First-principles data

rVV10 run on MoSn2S6 [R-3, rhombohedral] finished: volume of the unit cell (hexagonal axes) = 603.9 Å³, number of formula units Z = 3
r²SCAN run on Au7Zn [Fm-3m, cubic] finished: volume of the unit cell = 549.1 Å³, number of atoms in the cell = 32
PET-OMat-S (machine-learned potential) run on Rb3TaO8 [I-42m, tetragonal] finished: volume of the unit cell = 423.6 Å³, number of formula units Z = 2
r²SCAN run on Ca4AlZr4Ge7O28 [P1] finished: volume of the unit cell = 593.6 Å³, number of formula units Z = 1
GGA-PBEsol run on CoNi3 [Cmmm, orthorhombic] finished: volume of the unit cell (8 atoms) = 83.05 Å³
r²SCAN run on ordered Cd0.5Hg0.5S [P3m1, trigonal] finished: volume of the unit cell = 103.3 Å³, number of atoms in the cell = 4, volume per atom = 25.82 Å³
WC run on PbCrF6 [R-3m] finished: volume of the unit cell (hexagonal axes, 24 atoms) = 298.9 Å³
r2SCAN+U run on Mg3CdV4F16 [Imm2, orthorhombic] finished: volume of the unit cell (48 atoms) = 587.0 Å³, volume per atom = 12.23 Å³